Computed values

formula & space group & functional & remark & mixing enthalpy with respect to P-4m2 Mn2IrCo2NiGa2 and P-4m2 Mn2IrCo2PdGa2 [meV per atom] \\
\hline
Co4Ga4Ir2Mn4NiPd & #121 & MS1 & doubtful: it includes the strain energy of another functional's geometry & 0.036 \\